First-principles data

AlSnSb [P-3m1] | DFT-LDA | computed band gap: 0.3 eV